Computed values

[HSE06] Li3Ag(NO3)4 (R32, no. 155): computed smallest direct band-gap energy E_g,dir = 4.13 eV, computed band gap including spin-orbit coupling = 4.02 eV
[r²SCAN] Ba5Mg4Ga4 (I4/m, no. 87): average Bader charge of Ba = 0.94 e, average Bader charge of Mg = 1.12 e, average Bader charge of Ga = -2.29 e